Calculated properties

Compound  Symmetry  System  Theory  Remark  Result  observed
hafnium(IV) selenide  Pca2₁  -  DFT-HSE06  -  mass per unit volume 8.248 g/cm3; average nearest-neighbor distance 2.633 Å; cell parameter a 6.648 Å; lattice constant b 6.338 Å; c-axis lattice parameter 6.430 Å; mean first-shell distance ⟨R⟩ for the Se site 2.731 Å  HfSe2 (P-3m1): density = 7.46 g/cm³
LiGa4GeO8  R3m  -  DFT-r2SCAN  -  mass per unit volume 5.65 g/cm3; cohesive energy E_c 4.76 eV/atom; N(E_F) 0.09 per eV per atom  -
Fe1 Ga7 Pd2  I4/mmm  -  DFT-r2SCAN  -  mass per unit volume 7.61 g/cm3; ΔE vs. competing phases 57 meV per atom; cohesive energy E_c 3.53 eV/atom; N(E_F) 0.31 per eV per atom  -
Ni2GaO4  Fd-3m  -  r2SCAN+U  -  mass per unit volume 6.00 g/cm3  -
amorphous Sn79Ga13In8 oxide  -  -  r2SCAN+rVV10  a learned potential made the glass  dens. 6.53 g/cm3  -
tetradymite-type Sb₂Te₂Se  -  -  rev-vdW-DF2  -  mass per unit volume 6.19 g/cm3; ΔE vs. competing phases -10 meV per atom  -
Ba1 Mn1 Sr1 Te3  Cmcm  -  r2SCAN+rVV10  elastically unstable  mass per unit volume 5.16 g/cm3  -
Co4AgZn5  P4/mmm  -  DFT-PBEsol  -  mass per unit volume 9.21 g/cm3; ΔE vs. competing phases 79 meV per atom; N(E_F) 1.23 per eV per atom  -
Ag3 Pd1  I4/mmm  -  DFT-r2SCAN  -  mass per unit volume 10.76 g/cm3; average nearest-neighbor distance 2.851 Å; cell parameter a 4.084 Å; c-axis lattice parameter 7.959 Å; mean Pd-site bond distance (CN = 12) 2.863 Å  -
Cu2 Ge1 Se4 Sr1  Ama2  -  DFT-r2SCAN  -  mass per unit volume 5.24 g/cm3; ΔE vs. competing phases 12 meV per atom; cohesive energy E_c 3.76 eV/atom  density = 5.279 g/cm³ (orthorhombic, single crystal, from X-ray cell)
CdHfO3  I4/mcm  -  DFT-r2SCAN  -  mass per unit volume 8.884 g/cm3; average nearest-neighbor distance 2.123 Å; cell parameter a 5.610 Å; c-axis lattice parameter 8.050 Å; mean Hf-site bond distance (CN = 6) 2.059 Å  -
amorphous Al78Si22 oxide  -  -  r2SCAN+rVV10  a learned potential made the glass  mass density ρ_m 3.030 g/cm3; elastic modulus (E) 129.615 GPa; mean cationic coordination number ⟨CN⟩ 4.481; mean nearest-neighbour bond distance 1.780 Å; formation energy E_f -3.140 eV/atom  -
Ag7 Ir1  Fm3̄m  -1.5% biaxial strain in the (001) plane  DFT-r2SCAN  -  mass per unit volume 11.85 g/cm3; average nearest-neighbor distance 2.828 Å; shortest Ir–neighbor distance in the first coordination shell 2.828 Å; largest Ir–ligand distance in the first coordination shell 2.881 Å; (001) out-of-plane strain 2.194 %  -
wurtzite gallium bismide  -  -  HSE06+D3  -  mass per unit volume 7.61 g/cm3; ΔE vs. competing phases 47 meV per atom  -
Bi3 In2 Sn2  Cmmm  -  r2SCAN+rVV10  elastically unstable  mass per unit volume 8.77 g/cm3  -
Nb2O5  I4/m  -  DFT-r2SCAN  -  mass per unit volume 3.83 g/cm3; ΔE vs. competing phases 97 meV per atom; cohesive energy E_c 6.66 eV/atom  Nb2O5 (phase not stated): density = 4.55 g/cm³, cohesive energy = 6.79 eV per atom
Ag1 O6 Y3  P1̄  -  DFT-r2SCAN  -  mass per unit volume 5.79 g/cm3; ΔE vs. competing phases -9 meV per atom; cohesive energy E_c 6.18 eV/atom  -
B2 FeCo  Pm-3m  -  BEEF-vdW  -  mass per unit volume 8.11 g/cm3; ΔE vs. competing phases -10 meV per atom; N(E_F) 0.64 per eV per atom  density = 8.23 g/cm³ (wairauite, calculated from X-ray cell)
Lu6 Mg1 O12 Sn1  Pa3̄  no spin  DFT-HSE06  -  mass per unit volume 8.50 g/cm3  -
Cd4OTe3  P3m1  -  DFT-r2SCAN  -  mass per unit volume 5.828 g/cm3; average nearest-neighbor distance 2.598 Å; cell parameter a 4.425 Å; c-axis lattice parameter 14.26 Å; mean O-site bond distance (CN = 4) 2.467 Å  -
Ga1 Gd1 Ge1  P3m1  -  DFT-r2SCAN  -  mass per unit volume 7.75 g/cm3; ΔE vs. competing phases -8 meV per atom; cohesive energy E_c 4.31 eV/atom; N(E_F) 0.16 per eV per atom  -
Be1 K4 Sb2  R3̄m  -  r2SCAN+rVV10  -  mass per unit volume 2.44 g/cm3; ΔE vs. competing phases -2 meV per atom; cohesive energy E_c 2.36 eV/atom  -
a-La–Al–O–N (24.3 at.% La, 19.1 at.% Al, 39.6 at.% O and 17 at.% N)  -  -  r2SCAN+rVV10  a learned potential made the glass  mass density ρ_m 5.266 g/cm3; elastic modulus (E) 96.478 GPa; mean cationic coordination number ⟨CN⟩ 5.370; mean nearest-neighbour bond distance 2.287 Å; formation energy E_f -2.835 eV/atom  -
a-Si–Na–O (29.4 at.% Si, 7.8 at.% Na and 62.8 at.% O)  -  -  r2SCAN+rVV10  a learned potential made the glass  mass density ρ_m 2.318 g/cm3; elastic modulus (E) 58.4 GPa; mean cationic coordination number ⟨CN⟩ 4.23; mean nearest-neighbour bond distance 1.834 Å; formation energy E_f -2.88 eV/atom  -